First-principles data

- tetragonal Zn4La2Ge3Si in P-4m2: r2SCAN meta-GGA E_above_hull 45 meV atom⁻¹, cohesive energy 3.49 eV/atom, DOS at the Fermi level 0.24 per eV per atom, band value of the electronic specific heat coefficient 5.6 mJ/(mol K²), D_calc 6.65 g/cm³
- monoclinic La6GeS3Cl2 in C2/m: r2SCAN+rVV10 E_above_hull 0.0 meV atom⁻¹, cohesive energy 5.54 eV/atom, DOS at the Fermi level 0.49 per eV per atom, band value of the electronic specific heat coefficient 13.7 mJ/(mol K²), D_calc 5.66 g/cm³
- MnGaSi in I4/mmm: r2SCAN meta-GGA E_above_hull 122 meV atom⁻¹, cohesive energy 3.69 eV/atom, DOS at the Fermi level 0.42 per eV per atom, band value of the electronic specific heat coefficient 2.94 mJ/(mol K²), D_calc 6.40 g/cm³
- VPt8 in I4/mmm: r2SCAN meta-GGA S_vib(50 K) 43.2 J/(mol K), S_vib(100 K) 133.2 J/(mol K), S_vib(200 K) 265.5 J/(mol K), S_vib(298 K) 351.0 J/(mol K), S_vib(600 K) 504.9 J/(mol K), S_vib(1000 K) 619.2 J/(mol K)
- YAu2Si2 in I4/mmm: r2SCAN meta-GGA average atomic volume at 300 K 18.64 Å^3/atom, ρ(300 K) 9.60 g/cm³, static bulk modulus 125 GPa, B(0 K) 123 GPa, B(300 K) 118 GPa, heat capacity Cp at 300 K 120.5 J/(mol K)
- trigonal Cd7MgO8 in P3m1: r2SCAN meta-GGA S_vib(50 K) 66 J/(mol K), S_vib(100 K) 158 J/(mol K), S_vib(200 K) 315 J/(mol K), S_vib(298 K) 440 J/(mol K), S_vib(600 K) 693 J/(mol K), S_vib(1000 K) 890 J/(mol K)
- tetragonal NiLaN2 in P4/mmm: PBEsol+DMFT coefficient of the T-linear term in the electronic heat capacity 6.360 mJ/(mol K²)
- cubic CoCr2Ge in F-43m: r2SCAN meta-GGA E_above_hull 92 meV atom⁻¹, cohesive energy 3.90 eV/atom, DOS at the Fermi level 0.38 per eV per atom, band value of the electronic specific heat coefficient 3.64 mJ/(mol K²), D_calc 7.76 g/cm³
- Al2PBi in I-42d: r2SCAN meta-GGA lowest zone-centre optic mode frequency (negative when imaginary) 65.84 cm^-1, linear CTE α_avg (300 K) 4.226 ppm/°C, Grüneisen parameter at 300 K 0.574, heat capacity Cp at 300 K 88.04 J/(mol K), third-law entropy at 298.15 K 116.28 J/(mol K)
- Pt8Al21 (Al → Sn substitution at 21 of 42 Al sites): r2SCAN meta-GGA (remark: it fails the test of stability) volume change relative to the constituent elements -0.02 %, ΔHf -0.5332 eV/atom, energy with respect to the most stable combination of other phases 0.1757 eV/atom
- GaSn in Pm-3m: r2SCAN meta-GGA E_above_hull 231 meV atom⁻¹, cohesive energy 2.82 eV/atom, DOS at the Fermi level 0.49 per eV per atom, band value of the electronic specific heat coefficient 2.30 mJ/(mol K²), D_calc 6.85 g/cm³, formation enthalpy with spin-orbit coupling 0.235 eV/atom
- monoclinic AuPd2Nb in Pm: r2SCAN meta-GGA E_above_hull 25 meV atom⁻¹, cohesive energy 4.86 eV/atom, DOS at the Fermi level 0.57 per eV per atom, band value of the electronic specific heat coefficient 5.32 mJ/(mol K²), D_calc 13.09 g/cm³, formation enthalpy with spin-orbit coupling -0.356 eV/atom
- CeHf3O8 in P-1: r2SCAN meta-GGA Cv (T = 50 K) 38 J/(mol K), Cv (T = 100 K) 98 J/(mol K), Cv (T = 200 K) 186 J/(mol K), Cv (T = 298 K) 233 J/(mol K), Cv (T = 600 K) 278 J/(mol K), Cv (T = 1000 K) 292 J/(mol K)
- hexagonal Ga3Mg6Ba2 in P-62m: r2SCAN meta-GGA E_above_hull 71 meV atom⁻¹, cohesive energy 2.30 eV/atom, DOS at the Fermi level 0.66 per eV per atom, band value of the electronic specific heat coefficient 17.2 mJ/(mol K²), D_calc 3.44 g/cm³
- Hf2Ta2C3 in R-3m, double counting: fixed, bands: pbesol, kelvin: 600: PBEsol+DMFT at 600 K with a fixed double counting percentage of magnetic-ion-derived states at the poorer edge of the DMFT gap Eg, reported as 0 if Eg is zero or set by a wide band 0.00 %, electronic heat capacity coefficient by DMFT 3.92 mJ/(mol K²)
- trigonal Ni4LuYSb2 in P-3m1, 2 + 2 superlattice: PBEsol+DMFT coefficient of the T-linear term in the electronic heat capacity 22.760 mJ/(mol K²)